Compound & Space group & Method & Unit cell volume [Å³] & Number of formula units Z & Volume per atom [Å³] \\
\hline
Ti$_{4}$NiH$_{5}$ & Imm2, #44 & r²SCAN & 178.2 & 2 & 8.910 \\